Computed values

compound	space group	functional	result
Ir₂Cu₃Al₃	No. 156	PBEsol	unit cell volume (Z = 1) 113.2 Å³
CuFeF₆	No. 13	r2SCAN	unit cell volume 192.2 Å³; number of atoms in the cell 16